Crystal & Space group & Case & Method & Result \\
\hline
TaW & P4/nmm, No. 129 & - & PET-OMAD-S (machine-learned potential) & wavenumber of the lowest-lying optical phonon at the Brillouin zone centre (negative if imaginary) 113.5 cm⁻¹; orientation-averaged linear thermal expansion coefficient α$_{L}$(300 K) 5.674 ppm/°C; thermodynamic Grüneisen parameter γ$_{th}$ at 300 K 1.611; constant-pressure heat capacity at 300 K 48.32 J/(mol K); entropy at 298.15 K 72.16 J/(mol K) \\
PtZn3 & I4/mmm & - & first-order quasi-harmonic phonons in HSE06 (with r²SCAN's k-mesh correction) & mean linear thermal expansivity α$_{V}$/3 at 300 K from HSE06 15.8 ppm/°C; HSE06 average coefficient of linear thermal expansion between 300 and 1000 K 16.3 ppm/°C; thermodynamic Grüneisen parameter at 300 K calculated with the HSE06 hybrid functional 2.27; isochoric temperature derivative of pressure at 300 K from the HSE06 hybrid functional 6.35 MPa/K; Reuss bulk modulus B$_{R}$ at 300 K (HSE06) 127.6 GPa; HSE06 isobaric heat capacity at 300 K 99.6 J/(mol K) \\
VNbCN & C2/m, No. 12 & - & PBEsol+DMFT & electronic specific heat coefficient C$_{el}$/T 4.476 mJ/(mol K²) \\
CrIr$_{2}$Co & Pmmn, No. 59 & - & PBEsol+DMFT & electronic specific heat coefficient C$_{el}$/T 10.196 mJ/(mol K²) \\
YCu3Si2 & C2/m & - & r2SCAN meta-GGA & energy above the hull (EAH) 56 meV/atom; energy of cohesion 4.66 eV atom⁻¹; total density of states (TDOS) at E$_{F}$ 0.25 per eV per atom; bare Sommerfeld coefficient 3.60 mJ/(mol K²); density 6.13 g/cm³ \\
As$_{16}$Te$_{3}$ & R$\bar{3}$m, No. 166 & - & r²SCAN+rVV10 & energy above the hull (EAH) 31 meV/atom; energy of cohesion 2.94 eV atom⁻¹; total density of states (TDOS) at E$_{F}$ 0.09 per eV per atom; bare Sommerfeld coefficient 4.2 mJ/(mol K²); density 5.89 g/cm³; heat of formation with spin-orbit effects included 0.030 eV atom⁻¹ \\
Mg$_{6}$CdZnO$_{8}$ & P4/mmm, No. 123 & - & r2SCAN meta-GGA & constant-volume heat capacity at 50 K 22 J/(mol K); constant-volume heat capacity at 100 K 104 J/(mol K); constant-volume heat capacity at 200 K 246 J/(mol K); constant-volume heat capacity at 298 K 314 J/(mol K); constant-volume heat capacity at 600 K 374 J/(mol K); constant-volume heat capacity at 1000 K 390 J/(mol K) \\
Tl$_{3}$Ca$_{2}$NpTe$_{6}$ & C2/m, No. 12 & - & r²SCAN+rVV10 & energy above the hull (EAH) 74 meV/atom; energy of cohesion 3.63 eV atom⁻¹; total density of states (TDOS) at E$_{F}$ 0.20 per eV per atom; bare Sommerfeld coefficient 5.6 mJ/(mol K²); density 6.84 g/cm³; heat of formation with spin-orbit effects included -0.985 eV atom⁻¹ \\
ZrFe2In & P4/mmm & - & PBEsol+DMFT & electronic specific heat coefficient C$_{el}$/T 33.044 mJ/(mol K²) \\
GdCr$_{2}$Si$_{2}$ & I4/mmm, No. 139 & - & PBEsol+DMFT & electronic specific heat coefficient C$_{el}$/T 37.685 mJ/(mol K²) \\
CaTiRhP2 & I-4m2 & - & PBEsol+DMFT & electronic specific heat coefficient C$_{el}$/T 14.405 mJ/(mol K²) \\
BaNi$_{3}$Si & P4/nmm, No. 129 & at the lattice parameters of BaAu$_{3}$Si & PBEsol+DMFT & electronic specific heat coefficient C$_{el}$/T 93.10 mJ/(mol K²) \\
Na$_{2}$PdIn$_{8}$ & P4/mmm, No. 123 & - & r2SCAN meta-GGA & energy above the hull (EAH) 29 meV/atom; energy of cohesion 2.56 eV atom⁻¹; total density of states (TDOS) at E$_{F}$ 0.34 per eV per atom; bare Sommerfeld coefficient 8.8 mJ/(mol K²); density 6.71 g/cm³ \\
Zn$_{4}$Ga$_{2}$Al & R$\bar{3}$m, No. 166 & - & r2SCAN meta-GGA & energy above the hull (EAH) 90 meV/atom; energy of cohesion 2.08 eV atom⁻¹; total density of states (TDOS) at E$_{F}$ 0.29 per eV per atom; bare Sommerfeld coefficient 4.69 mJ/(mol K²); density 6.39 g/cm³ \\
Fe2CeSi2 & I4/mmm & - & r2SCAN meta-GGA & S$_{vib}$(50 K) 9.0 J/(mol K); S$_{vib}$(100 K) 37.5 J/(mol K); S$_{vib}$(200 K) 94.5 J/(mol K); S$_{vib}$(298 K) 137.0 J/(mol K); S$_{vib}$(600 K) 219.5 J/(mol K); S$_{vib}$(1000 K) 282.0 J/(mol K) \\
YNi$_{9}$In$_{2}$ & P4/mbm, No. 127 & - & PBEsol+DMFT at 600 K with a fixed double counting & magnetic-ion PDOS normalized to the total DOS at the poorer DMFT gap edge (0 when the gap is absent or determined by a wide band) 0.00 %; electronic heat capacity coefficient by DMFT 53 mJ/(mol K²) \\